Computed values

compound & symmetry & method & remark & result \\
\hline
Mn3GaVSe8 & R3m & PET-OMat-S (machine-learned potential) & - & cell volume V (hexagonal axes, Z = 3) 788.8 Å³ \\
NaLiMn$_2$O$_4$ & Imma & PBE+U & - & cell volume V 326.7 Å³; number of formula units Z 4 \\
LaNi$_3$Cu & Imma & DFT-r2SCAN & - & cell volume V (Z = 4) 321.4 Å³; volume per atom 16.07 Å³ \\
Mn$_2$NiCo & Pmm2 & DFT-PBE & - & cell volume V 42.28 Å³; number of formula units Z 1; volume per atom 10.57 Å³ \\
Sc$_2$SbSe & Pmmn & optB88-vdW & - & cell volume V (8 atoms) 188.7 Å³ \\
KNa2H3Cl6 & C2/m & PET-OMAD-S (machine-learned potential) & - & cell volume V 605.9 Å³; number of atoms in the cell 24 \\
ordered Mg$_{0.5}$Zn$_{0.5}$Se & R$\bar{3}$m & DFT-r2SCAN & - & cell volume V (hexagonal axes, 12 atoms) 236.1 Å³; volume per atom 19.68 Å³ \\
BaNiZnAs2 & I-4m2 & DFT-PBEsol & - & cell volume V (10 atoms) 203.1 Å³ \\
MnTh$_3$N$_6$ & Cmc2$_1$ & DFT-r2SCAN & - & cell volume V (40 atoms) 617.6 Å³ \\
antimony sulfide (Sb$_2$S$_3$) & P2$_1$/c & r2SCAN+rVV10 & - & cell volume V 521.8 Å³; number of formula units Z 4; volume per atom 26.09 Å³ \\
Ba$_4$BiAsO & I4mm & r2SCAN+rVV10 & - & cell volume V 491.1 Å³; number of atoms in the cell 14 \\
Na3BiO4 & P2/c & MACE-MPA-0 (machine-learned potential) & - & cell volume V (Z = 2) 219.6 Å³; volume per atom 13.73 Å³ \\
ZrSi$_3$O$_8$ & C2/m & PET-OMat-S (machine-learned potential) & - & cell volume V 220.1 Å³; number of formula units Z 2; volume per atom 9.170 Å³ \\
Y3BiTe & Pnma & r2SCAN+rVV10 & - & cell volume V (20 atoms) 591.4 Å³ \\
Sb2S2Te & I4/mmm & PET-OMAD-S (machine-learned potential) & - & cell volume V 246.2 Å³; number of atoms in the cell 10 \\
titanium orthosilicate (TiSiO$_4$) & Pmmm & MACE-MPA-0+D3(BJ) (machine-learned potential) & - & cell volume V (12 atoms) 110.6 Å³ \\
NaLiO & F$\bar{4}$3m & SOGGA & - & cell volume V (12 atoms) 136.8 Å³ \\
MgPtSn$_2$ & P3m1 & DFT-r2SCAN & - & cell volume V (80 atoms) 1942 Å³ \\
Ga$_2$AlBAs$_4$ & P$\bar{4}$2m & DFT (LDA) & - & cell volume V (Z = 1) 157.1 Å³; volume per atom 19.64 Å³ \\
Co4Ga3Sn & R-3m & DFT-HSE06 & doubtful & cell volume V (hexagonal axes, Z = 3) 308.1 Å³; volume per atom 12.84 Å³ \\
NbNiAs$_2$ & Pnma & DFT-PBE & - & cell volume V 250.6 Å³; number of atoms in the cell 16; volume per atom 15.66 Å³ \\
MgZnAl$_4$O$_8$ & F$\bar{4}$3m & DFT-PBE & - & cell volume V 549.4 Å³; number of atoms in the cell 56; volume per atom 9.810 Å³ \\
LuYMg$_6$ & P4/mmm & DFT-r2SCAN & - & cell volume V (8 atoms) 197.8 Å³ \\
La$_6$Te$_4$SO & C2/m & DFT-HSE06 & - & cell volume V (24 atoms) 695.4 Å³ \\
AgCuAl$_2$Te$_4$ & I$\bar{4}$ & PET-OMat-S (machine-learned potential) & - & cell volume V (16 atoms) 474.9 Å³; volume per atom 29.68 Å³ \\
Sr$_3$PtAl$_2$InSb$_2$ & Amm2 & DFT-PBEsol & - & cell volume V 464.5 Å³; number of formula units Z 2 \\
AlZrZnSn & Pmmm & PET-MAD-S 1.6 (machine-learned potential) & - & cell volume V (4 atoms) 74.43 Å³ \\
TiC$_2$O$_6$ & C222 & DFT-PBEsol & - & cell volume V (18 atoms) 204.6 Å³ \\
CrNi2Ir & I4/mmm & DFT-r2SCAN & - & cell volume V 95.84 Å³; number of formula units Z 2 \\
Tl$_2$PdO$_2$ & Cmc2$_1$ & DFT-PBEsol & - & cell volume V (20 atoms) 376.9 Å³ \\
Zn$_3$CuS$_4$ & P$\bar{4}$3m & DFT-PBEsol & - & cell volume V 149.1 Å³; number of formula units Z 1 \\
BaZnOSe & P6$_3$mc & DFT-r2SCAN & - & cell volume V (Z = 2) 184.1 Å³ \\